Simulation summary

compound & symmetry & case & method & remark & result \\
\hline
Mg2Co3P & R-3m & - & r2SCAN meta-GGA & - & ⟨V$_{Bader}$⟩(Mg) 5.4 Å3; ⟨V$_{Bader}$⟩(Co) 15.7 Å3; ⟨V$_{Bader}$⟩(P) 17.4 Å3 \\
Nd2SiO4Se & Pbcm & - & r2SCAN meta-GGA & - & per-axis rms displacement of Nd atoms from equilibrium at 298 K 0.077 Å; per-axis rms displacement of Si atoms from equilibrium at 298 K 0.062 Å; per-axis rms displacement of O atoms from equilibrium at 298 K 0.078 Å; per-axis rms displacement of Se atoms from equilibrium at 298 K 0.095 Å \\
lanthanum lutetium sulfide LaLuS$_3$ & Pnma & - & r2SCAN meta-GGA & - & average volume per atom 23.3 Å3/atom \\
GeAs2Te4 & R-3m & - & HSE06 hybrid DFT & - & calculated bandgap 0.45 eV \\
C$_{12}$H$_{23}$NO$_6$ & P1 & - & HSE06 hybrid DFT & - & calculated smallest direct gap 6.22 eV; calculated E$_{gap}$ with SO coupling 6.21 eV \\
β-K$_2$Te$_2$ & - & electron carriers & HSE06 + SOC & - & Seebeck coefficient at 600 K and a carrier concentration of 1e+18 cm⁻³ -486 μV K⁻¹; Seebeck coefficient at 600 K and a carrier concentration of 1e+19 cm⁻³ -292 μV K⁻¹; Seebeck coefficient at 600 K and a carrier concentration of 1e+20 cm⁻³ -123 μV K⁻¹ \\
strontium hafnium oxide Sr$_2$Hf$_3$O$_8$ & C2/m & strontium self-interstitial, under the most favorable growth conditions for the defect & r2SCAN with HSE06 band edges & further charges may be stable & formation energy at the VBM for charge state +2 -5.95 eV; formation energy at the VBM for charge state +1 -1.09 eV \\
In$_3$AsSSe$_2$ & Pmn2$_1$ & - & DFT (PBEsol) & - & compression modulus 25 GPa \\
plutonium tungsten carbide PuWC$_2$ & Pnma & - & r2SCAN meta-GGA & - & Pu 6d PDOS at E$_F$ (states/eV/Pu atom) 0.053; Pu 5f PDOS at E$_F$ (states/eV/Pu atom) 0.52; W 5d PDOS at E$_F$ (states/eV/W atom) 0.15; C 2p PDOS at E$_F$ (states/eV/C atom) 0.040 \\
magnesium zirconium oxide MgZrO$_3$ & Pnma & - & r2SCAN meta-GGA & - & principal component of the electric field gradient at the magnesium site -1.67 ×10²¹ V/m²; η$_Q$(Mg) 0.21; magnitude of e²qQ/h at the Mg site 8.02 MHz; highest zero-field quadrupole resonance frequency of the Mg nuclei 2.38 MHz; principal component of the electric field gradient at the zirconium site 7.93 ×10²¹ V/m²; η$_Q$(Zr) 0.24 \\
CdZnSi2P4 & I-4 & - & r2SCAN meta-GGA & - & energy separation ΔE to the next valence band 0.04 eV \\
Nb-Co-Ga compound Nb$_6$CoGa$_2$ & P-62m & - & r2SCAN meta-GGA & - & principal component of the electric field gradient at the cobalt site 5.16 ×10²¹ V/m²; η$_Q$(Co) 0.00; magnitude of e²qQ/h at the Co site 52.5 MHz; highest zero-field quadrupole resonance frequency of the Co nuclei 11.2 MHz; principal component of the electric field gradient at the gallium site 5.46 ×10²¹ V/m²; η$_Q$(Ga) 0.00 \\
Tm$_2$H$_4$S & R-3m & - & r2SCAN meta-GGA & 4f levels left out & E$_{hull}$ 0.0 meV/atom; mass density 7.95 g cm⁻³ \\
Sr-Pd-Al compound SrPd$_4$Al$_8$ & I4/mmm & - & r2SCAN meta-GGA & - & R(450 nm) 51 %; R(550 nm) 53 %; R(633 nm) 53 %; R(650 nm) 54 % \\
ZrSiGe$_2$ & Pmm2 & - & SCAN & - & DOS near E$_F$ (about ±0.2 eV) 0.237 states/eV per atom \\
Mg$_3$STe$_2$ & P-3m1 & +2% biaxial strain parallel to (10-10) & DFT (PBEsol) & - & lowest zone-centre optic mode frequency (negative when imaginary) 60.06 cm-1 \\